Computed values

With r²SCAN+SOC, we obtain for Li3YBi2 (P-3m1, trigonal) (remark: The undoped crystal's own electrons and holes change the coefficient by 10 μV/K or more up to 10²⁰ per cm³ at 300 K, up to 10²⁰ at 600 K and up to 10²⁰ at 900 K, and the second set's often at heavier doping and lower temperature too. Those values, of which some even have their sign reversed, hang on the overlap, and on giving electrons and holes the same relaxation time. r2SCAN can close a real gap. HSE06 gives these bands no gap) an intrinsic a-axis conductivity normalised by the relaxation time τ at 300 K of 26 ×10¹⁸ per Ω m s, an intrinsic a-axis conductivity normalised by the relaxation time τ at 600 K of 30 ×10¹⁸ per Ω m s, an intrinsic a-axis conductivity normalised by the relaxation time τ at 900 K of 36 ×10¹⁸ per Ω m s, an undoped electrical conductivity over relaxation time along the c axis at 300 K of 30 ×10¹⁸ per Ω m s, an undoped electrical conductivity over relaxation time along the c axis at 600 K of 31 ×10¹⁸ per Ω m s and an undoped electrical conductivity over relaxation time along the c axis at 900 K of 33 ×10¹⁸ per Ω m s.
With HSE06+SOC, we obtain for MgP2 (Cmce, orthorhombic) an electrical conductivity per relaxation time σ/τ of the undoped material at 900 K of 0.0013 ×10¹⁸ per Ω m s.
Calculations on RhAs2 (P2_1/c, monoclinic) with HSE06+SOC yield an intrinsic conductivity per unit relaxation time (σ/τ) along the best-conducting principal axis at T = 600 K of 0.026 ×10¹⁸ per Ω m s, an intrinsic conductivity per unit relaxation time (σ/τ) along the best-conducting principal axis at T = 900 K of 0.48 ×10¹⁸ per Ω m s, a relaxation-time-normalized conductivity at 600 K (undoped, second-highest principal value) of 0.017 ×10¹⁸ per Ω m s, a relaxation-time-normalized conductivity at 900 K (undoped, second-highest principal value) of 0.36 ×10¹⁸ per Ω m s, an electrical conductivity divided by relaxation time (undoped, third-best conducting axis, 600 K) of 0.013 ×10¹⁸ per Ω m s and an electrical conductivity divided by relaxation time (undoped, third-best conducting axis, 900 K) of 0.28 ×10¹⁸ per Ω m s.
Calculations on AuInO2 (R-3m, rhombohedral) with HSE06+SOC yield an intrinsic a-axis conductivity normalised by the relaxation time τ at 600 K of 0.0013 ×10¹⁸ per Ω m s, an intrinsic a-axis conductivity normalised by the relaxation time τ at 900 K of 0.050 ×10¹⁸ per Ω m s, an undoped electrical conductivity over relaxation time along the c axis at 600 K of 0.00074 ×10¹⁸ per Ω m s and an undoped electrical conductivity over relaxation time along the c axis at 900 K of 0.030 ×10¹⁸ per Ω m s.
With r²SCAN+SOC, we obtain for Ca3Al2As4 (C2/c, monoclinic) an electrical conductivity per relaxation time σ/τ of the undoped material at 900 K of 0.00097 ×10¹⁸ per Ω m s.
Calculations on ordered Cd0.8Zn0.2Se (R3m, rhombohedral) with r²SCAN+SOC (remark: The undoped crystal's own electrons and holes change the coefficient by 10 μV/K or more up to 10¹⁸ per cm³ at 900 K, and the second set's often at heavier doping and lower temperature too. Those values hang on the gap, and on giving electrons and holes the same relaxation time. r2SCAN usually makes a gap too narrow. HSE06 gives these bands a gap of 1.45 eV) yield an electrical conductivity per relaxation time σ/τ of the undoped material at 600 K of 0.00023 ×10¹⁸ per Ω m s and an electrical conductivity per relaxation time σ/τ of the undoped material at 900 K of 0.011 ×10¹⁸ per Ω m s.
With HSE06+SOC, we obtain for Ba3Cd2Sb4 (C2/m, monoclinic) an electrical conductivity divided by relaxation time (undoped, third-best conducting axis, 300 K) of 1.5 ×10¹⁸ per Ω m s, an electrical conductivity divided by relaxation time (undoped, third-best conducting axis, 600 K) of 1.6 ×10¹⁸ per Ω m s and an electrical conductivity divided by relaxation time (undoped, third-best conducting axis, 900 K) of 1.8 ×10¹⁸ per Ω m s.
Calculations on Cu2GeO3 (Imm2) with HSE06+SOC yield an intrinsic a-axis conductivity normalised by the relaxation time τ at 900 K of 0.0044 ×10¹⁸ per Ω m s, an undoped electrical conductivity over relaxation time along the b axis at 900 K of 0.0035 ×10¹⁸ per Ω m s and an undoped electrical conductivity over relaxation time along the c axis at 900 K of 0.0031 ×10¹⁸ per Ω m s.
Calculations on Sr2IrTaO6 (C2/m, monoclinic) with r²SCAN+SOC yield an electrical conductivity per relaxation time σ/τ of the undoped material at 900 K of 0.00053 ×10¹⁸ per Ω m s.
Calculations on CaSn4Se5 (Immm) with r²SCAN+SOC (remark: The undoped crystal's own electrons and holes change the coefficient by 10 μV/K or more up to 10¹⁸ per cm³ at 300 K, up to 10¹⁹ at 600 K and up to 10¹⁹ at 900 K, and the second set's often at heavier doping and lower temperature too. Those values hang on the gap, and on giving electrons and holes the same relaxation time. r2SCAN usually makes a gap too narrow. HSE06 gives these bands a gap of 0.23 eV) yield an intrinsic a-axis conductivity normalised by the relaxation time τ at 300 K of 0.080 ×10¹⁸ per Ω m s, an intrinsic a-axis conductivity normalised by the relaxation time τ at 600 K of 0.85 ×10¹⁸ per Ω m s, an intrinsic a-axis conductivity normalised by the relaxation time τ at 900 K of 2.6 ×10¹⁸ per Ω m s, an undoped electrical conductivity over relaxation time along the b axis at 300 K of 0.21 ×10¹⁸ per Ω m s, an undoped electrical conductivity over relaxation time along the b axis at 600 K of 1.9 ×10¹⁸ per Ω m s and an undoped electrical conductivity over relaxation time along the b axis at 900 K of 5.4 ×10¹⁸ per Ω m s.
With r²SCAN+SOC, we obtain for Hg2ZnTe3 (Cc, monoclinic) (remark: The undoped crystal's own electrons and holes change the coefficient by 10 μV/K or more up to 10¹⁹ per cm³ at 300 K, up to 10¹⁹ at 600 K and up to 10²⁰ at 900 K, and the second set's often at heavier doping and lower temperature too. Those values, of which some even have their sign reversed, hang on the gap, and on giving electrons and holes the same relaxation time. r2SCAN usually makes a gap too narrow. HSE06 gives these bands a gap of 0.38 eV) an electrical conductivity per relaxation time σ/τ of the undoped material at 300 K of 0.34 ×10¹⁸ per Ω m s, an electrical conductivity per relaxation time σ/τ of the undoped material at 600 K of 0.90 ×10¹⁸ per Ω m s and an electrical conductivity per relaxation time σ/τ of the undoped material at 900 K of 1.7 ×10¹⁸ per Ω m s.
With HSE06+SOC, we obtain for Cu2HgSiTe2Se2 (C2) an electrical conductivity per relaxation time σ/τ of the undoped material at 600 K of 0.0015 ×10¹⁸ per Ω m s and an electrical conductivity per relaxation time σ/τ of the undoped material at 900 K of 0.036 ×10¹⁸ per Ω m s.
Calculations on ScPt2Si (Cmcm, orthorhombic) with r²SCAN+SOC (remark: The undoped crystal's own electrons and holes change the coefficient by 10 μV/K or more up to 10²¹ per cm³ at 300 K, up to 10²¹ at 600 K and up to 10²¹ at 900 K, and the second set's often at heavier doping and lower temperature too. Those values hang on the overlap, and on giving electrons and holes the same relaxation time) yield an intrinsic a-axis conductivity normalised by the relaxation time τ at 300 K of 480 ×10¹⁸ per Ω m s, an intrinsic a-axis conductivity normalised by the relaxation time τ at 600 K of 480 ×10¹⁸ per Ω m s, an intrinsic a-axis conductivity normalised by the relaxation time τ at 900 K of 470 ×10¹⁸ per Ω m s, an undoped electrical conductivity over relaxation time along the b axis at 300 K of 150 ×10¹⁸ per Ω m s, an undoped electrical conductivity over relaxation time along the b axis at 600 K of 150 ×10¹⁸ per Ω m s and an undoped electrical conductivity over relaxation time along the b axis at 900 K of 150 ×10¹⁸ per Ω m s.
With HSE06+SOC, we obtain for Ga2SnTe (I-42d, tetragonal) an electrical conductivity per relaxation time σ/τ of the undoped material at 300 K of 1.8e-05 ×10¹⁸ per Ω m s, an electrical conductivity per relaxation time σ/τ of the undoped material at 600 K of 0.011 ×10¹⁸ per Ω m s and an electrical conductivity per relaxation time σ/τ of the undoped material at 900 K of 0.13 ×10¹⁸ per Ω m s.
With HSE06+SOC, we obtain for La2AuP2O (C2/m, monoclinic) an intrinsic conductivity per unit relaxation time (σ/τ) along the best-conducting principal axis at T = 300 K of 0.14 ×10¹⁸ per Ω m s, an intrinsic conductivity per unit relaxation time (σ/τ) along the best-conducting principal axis at T = 600 K of 1.8 ×10¹⁸ per Ω m s, an intrinsic conductivity per unit relaxation time (σ/τ) along the best-conducting principal axis at T = 900 K of 5.2 ×10¹⁸ per Ω m s, a relaxation-time-normalized conductivity at 300 K (undoped, second-highest principal value) of 0.087 ×10¹⁸ per Ω m s, a relaxation-time-normalized conductivity at 600 K (undoped, second-highest principal value) of 1.5 ×10¹⁸ per Ω m s and a relaxation-time-normalized conductivity at 900 K (undoped, second-highest principal value) of 4.8 ×10¹⁸ per Ω m s.
Calculations on TaN (I4_1md, tetragonal) with r²SCAN+SOC (remark: The undoped crystal's own electrons and holes change the coefficient by 10 μV/K or more up to 10¹⁸ per cm³ at 600 K and up to 10¹⁹ at 900 K, and the second set's often at heavier doping and lower temperature too. Those values hang on the gap, and on giving electrons and holes the same relaxation time. r2SCAN usually makes a gap too narrow. HSE06 gives these bands a gap of 0.75 eV) yield an electrical conductivity per relaxation time σ/τ of the undoped material at 300 K of 9.9e-05 ×10¹⁸ per Ω m s, an electrical conductivity per relaxation time σ/τ of the undoped material at 600 K of 0.046 ×10¹⁸ per Ω m s and an electrical conductivity per relaxation time σ/τ of the undoped material at 900 K of 0.47 ×10¹⁸ per Ω m s.
With r²SCAN+SOC, we obtain for Ca3InAs2N (Immm, orthorhombic) (remark: The undoped crystal's own electrons and holes change the coefficient by 10 μV/K or more up to 10¹⁹ per cm³ at 300 K, up to 10²⁰ at 600 K and up to 10²⁰ at 900 K, and the second set's often at heavier doping and lower temperature too. Those values, of which some even have their sign reversed, hang on the gap, and on giving electrons and holes the same relaxation time. r2SCAN usually makes a gap too narrow. HSE06 gives these bands a gap of 0.02 eV) an intrinsic a-axis conductivity normalised by the relaxation time τ at 300 K of 0.37 ×10¹⁸ per Ω m s, an intrinsic a-axis conductivity normalised by the relaxation time τ at 600 K of 1.4 ×10¹⁸ per Ω m s, an intrinsic a-axis conductivity normalised by the relaxation time τ at 900 K of 3.5 ×10¹⁸ per Ω m s, an undoped electrical conductivity over relaxation time along the b axis at 300 K of 1.4 ×10¹⁸ per Ω m s, an undoped electrical conductivity over relaxation time along the b axis at 600 K of 3.8 ×10¹⁸ per Ω m s and an undoped electrical conductivity over relaxation time along the b axis at 900 K of 7.1 ×10¹⁸ per Ω m s.
With HSE06+SOC, we obtain for AgCd2AlO4 (I-42m) an intrinsic a-axis conductivity normalised by the relaxation time τ at 900 K of 0.0037 ×10¹⁸ per Ω m s and an undoped electrical conductivity over relaxation time along the c axis at 900 K of 0.0032 ×10¹⁸ per Ω m s.
With HSE06+SOC, we obtain for Ag2Ga2TeSe3 (C2, monoclinic) an electrical conductivity per relaxation time σ/τ of the undoped material at 900 K of 0.0013 ×10¹⁸ per Ω m s.
Calculations on YCuPb (P6_3mc, hexagonal) with r²SCAN+SOC (remark: The undoped crystal's own electrons and holes change the coefficient by 10 μV/K or more up to 10²⁰ per cm³ at 300 K, up to 10²⁰ at 600 K and up to 10²¹ at 900 K, and the second set's often at heavier doping and lower temperature too. Those values, of which some even have their sign reversed, hang on the overlap, and on giving electrons and holes the same relaxation time. r2SCAN can close a real gap. HSE06 gives these bands no gap) yield an electrical conductivity per relaxation time σ/τ of the undoped material at 300 K of 65 ×10¹⁸ per Ω m s, an electrical conductivity per relaxation time σ/τ of the undoped material at 600 K of 65 ×10¹⁸ per Ω m s and an electrical conductivity per relaxation time σ/τ of the undoped material at 900 K of 66 ×10¹⁸ per Ω m s.
Calculations on BeCdSn2As4 (I-4, tetragonal) with HSE06+SOC yield an intrinsic a-axis conductivity normalised by the relaxation time τ at 600 K of 0.0013 ×10¹⁸ per Ω m s, an intrinsic a-axis conductivity normalised by the relaxation time τ at 900 K of 0.035 ×10¹⁸ per Ω m s, an undoped electrical conductivity over relaxation time along the c axis at 600 K of 0.00090 ×10¹⁸ per Ω m s and an undoped electrical conductivity over relaxation time along the c axis at 900 K of 0.023 ×10¹⁸ per Ω m s.
With r²SCAN+SOC, we obtain for Sr2Sb2O2Te3 (C2/m, monoclinic) (remark: The undoped crystal's own electrons and holes change the coefficient by 10 μV/K or more up to 10¹⁹ per cm³ at 600 K and up to 10¹⁹ at 900 K, and the second set's often at heavier doping and lower temperature too. Those values hang on the gap, and on giving electrons and holes the same relaxation time. r2SCAN usually makes a gap too narrow. HSE06 gives these bands a gap of 0.53 eV) an electrical conductivity per relaxation time σ/τ of the undoped material at 300 K of 0.0046 ×10¹⁸ per Ω m s, an electrical conductivity per relaxation time σ/τ of the undoped material at 600 K of 0.31 ×10¹⁸ per Ω m s and an electrical conductivity per relaxation time σ/τ of the undoped material at 900 K of 1.7 ×10¹⁸ per Ω m s.
With r²SCAN+SOC, we obtain for ZrGeTe (P4/nmm, tetragonal) (remark: The undoped crystal's own electrons and holes change the coefficient by 10 μV/K or more up to 10²¹ per cm³ at 300 K, up to 10²¹ at 600 K and up to 10²¹ at 900 K, and the second set's often at heavier doping and lower temperature too. Those values, of which some even have their sign reversed, hang on the overlap, and on giving electrons and holes the same relaxation time. r2SCAN can close a real gap. HSE06 gives these bands no gap) an intrinsic a-axis conductivity normalised by the relaxation time τ at 300 K of 330 ×10¹⁸ per Ω m s, an intrinsic a-axis conductivity normalised by the relaxation time τ at 600 K of 320 ×10¹⁸ per Ω m s, an intrinsic a-axis conductivity normalised by the relaxation time τ at 900 K of 320 ×10¹⁸ per Ω m s, an undoped electrical conductivity over relaxation time along the c axis at 300 K of 28 ×10¹⁸ per Ω m s, an undoped electrical conductivity over relaxation time along the c axis at 600 K of 28 ×10¹⁸ per Ω m s and an undoped electrical conductivity over relaxation time along the c axis at 900 K of 28 ×10¹⁸ per Ω m s.
Calculations on FePS (P2_1/c, monoclinic) with r²SCAN+SOC (remark: The undoped crystal's own electrons and holes change the coefficient by 10 μV/K or more up to 10¹⁹ per cm³ at 600 K and up to 10²⁰ at 900 K, and the second set's often at heavier doping and lower temperature too. Those values, of which some even have their sign reversed, hang on the gap, and on giving electrons and holes the same relaxation time. r2SCAN usually makes a gap too narrow) yield an electrical conductivity per relaxation time σ/τ of the undoped material at 600 K of 0.019 ×10¹⁸ per Ω m s and an electrical conductivity per relaxation time σ/τ of the undoped material at 900 K of 0.27 ×10¹⁸ per Ω m s.